Calculated properties

c-Zr3N4 (space group I-43d), Mn substituting for Zr, 1 out of 12 by LDA (remark: doubtful: it includes the strain energy of another functional's geometry) => substitution energy E_sub 5.83 eV
Y3Sc2Sb3 (space group P63/mcm), Lu substituting for Y, 1 in 12 by HSE06 => substitution energy E_sub 0.29 eV